We ran r2SCAN+rVV10 on Ba3Mg3Bi4 in I-43d and found that its net magnetic moment is 0.00 μB per formula unit. When MnPd2Cu in Fm-3m is calculated with PBEsol+SOC, the net magnetic moment is 4.52 μB per formula unit.